Within r2SCAN, BaGe7P12 [R-3, #148] is found to have a dimensionless Fröhlich hole–LO-phonon coupling strength of 0.58 and an electron Fröhlich coupling constant of 0.69.